Cu2CdSnTeSe3 [No. 8] | HSE06 | calculated bandgap: 0.6 eV